tetragonal ordered Hf0.25Zr0.75O2 (No. 121), neutral Va_O (next to 1 Hf and 1 Zr), supercell of 24 atoms by HSE06@PBE → calculated largest energy gap near the Fermi level 3.390 eV, calculated occupied-unoccupied gap 1.818 eV